{"compound": "(NH4)2Zn2P6O18·8H2O", "space_group": "P-1", "method": "r²SCAN+rVV10", "distance to the convex hull [meV atom⁻¹]": 23, "cohesive energy [eV/atom]": 4.25, "crystal density [g/cc]": 2.34}
{"compound": "N6Sc5Y", "space_group": "C2/m", "method": "r²SCAN", "average frequency weighted by the Y partial VDOS [cm-1]": 217, "average frequency weighted by the Sc partial VDOS [cm-1]": 271, "average frequency weighted by the N partial VDOS [cm-1]": 459}
{"compound": "Ga6As3P2Sb", "space_group": "Cm", "method": "r²SCAN", "energy relative to the composition-weighted average of Ga6P5Sb and Ga6As5Sb in their Cm forms [meV atom⁻¹]": 16.80}
{"compound": "AuMg2", "space_group": "Pnma", "method": "r²SCAN", "N(EF) including spin-orbit coupling [per eV per atom]": 0.34}
{"compound": "NiRh7", "space_group": "Fm-3m", "method": "r²SCAN", "Fermi-level density of states [per eV per atom]": 1.07}
{"compound": "Ca5Cu6O12", "space_group": "P2/c", "method": "r²SCAN", "effective mass of electrons [m0]": 1.50}
{"compound": "cubic BaZrO3", "space_group": "Pm-3m", "observed": "electronic permittivity = 4", "method": "r²SCAN", "Raman scattering efficiency of the most intense mode [×10⁻⁹ per cm per sr]": 0, "sum of the scattering efficiencies of all Raman lines [×10⁻⁹ per cm per sr]": 0, "directionally averaged high-frequency permittivity": 4.48}
{"compound": "Cl6GaK2Np", "space_group": "R3", "method": "r²SCAN+rVV10", "enthalpy of formation [eV/atom]": -2.03}